DFT results

Calculations on SrAg<sub>2</sub>SnS<sub>3</sub>Se (#4) with optPBE-vdW yield a median photon energy hν for optical transitions of 4.628 eV. Calculations on LaNiRuSi<sub>2</sub> (#119) with r2SCAN yield a lanthanum 5d density of states at the Fermi energy per eV per lanthanum atom of 0.60, a lanthanum 4f density of states at the Fermi energy per eV per lanthanum atom of 0.077, a nickel 3d density of states at the Fermi energy per eV per nickel atom of 0.39, a ruthenium 4d density of states at the Fermi energy per eV per ruthenium atom of 0.52 and a silicon 3p density of states at the Fermi energy per eV per silicon atom of 0.21. With r2SCAN, we obtain for NaLiPtF6 (P-31c) a valence-band hole effective mass within the ab plane of 11 m_0 and a m*<sub>h</sub>,∥c of 8.8 m_0. Calculations on Ag<sub>3</sub>BS<sub>3</sub> (#15) with r2SCAN yield a mean Bader charge on silver atoms of 0.42 e, a mean Bader charge on boron atoms of 1.74 e and a mean Bader charge on sulfur atoms of -1.00 e. With r2SCAN, we obtain for Zr<sub>6</sub>VSb<sub>2</sub> (#189) a mean atomic volume of 22.0 Å³ per atom. Calculations on V<sub>2</sub>Be<sub>3</sub>Zn(20-23) surface (#194) with PBEsol yield a surface formation energy of 2.94 J/m². Calculations on Y2Se5 (Cmcm) with r2SCAN+rVV10 yield an yttrium 4d density of states at the Fermi energy per eV per yttrium atom of 0.025 and a selenium 4p density of states at the Fermi energy per eV per selenium atom of 0.17. Calculations on BaSi<sub>7</sub>N<sub>10</sub> (#7) with r2SCAN (remark: signs depend on the cell's orientation) yield an electro-optic tensor element r<sub>42</sub> of -0.07 pm/V, an electro-optic tensor element r<sub>31</sub> of 0.07 pm/V, an electro-optic tensor element r<sub>21</sub> of 0.06 pm/V and an electro-optic tensor element r<sub>11</sub> of -0.03 pm/V. With r2SCAN, we obtain for ZrNbO4 (P-1) a maximum on-site magnetic moment of 0.48 μB, a magnetic polarization J of 0.17 T, an abs(P(E<sub>F</sub>)) of 100 % and an energy of the lowest non-ferromagnetic order relative to the ferromagnetic state of 4 meV per magnetic atom. Calculations on Ta2Nb2AsN3 (Pmm2) with r2SCAN yield a heat of formation of -0.91 eV per atom. Calculations on ScIrGe (#62) with r2SCAN yield a density of states at the Fermi level with spin-orbit coupling of 0.23 per eV per atom. With r2SCAN, we obtain for the (100) surface of ScAg3Hg2 (C2/m) a work function of 4.30 eV. With r2SCAN, we obtain for AgMnZrS4 (Imma) a hull distance of 18 meV per atom, a cohesive energy (E<sub>coh</sub>) of 4.49 eV per atom and a D<sub>calc</sub> of 4.31 g/cm³. With HSE06, we obtain for a Ca interstitial (Ca<sub>i</sub>) in Ca<sub>2</sub>SnO<sub>4</sub> (#55) (remark: further charges may be stable) an ε(2+/0) − E<sub>v</sub> of 3.49 eV and an E<sub>c</sub> − ε(2+/0) of 1.05 eV. With r2SCAN, we obtain for Y2RuIr3Ge4 (P-4m2) a Re(ε) at 633 nm of 0.34 and an imaginary relative permittivity (2nk) at 633 nm of 17. Calculations on Rb<sub>2</sub>ZnCl<sub>4</sub> (#139) with PBEsol yield a frequency of the lowest Γ-point optical mode (negative values denote imaginary frequencies) of 54.50 cm^-1.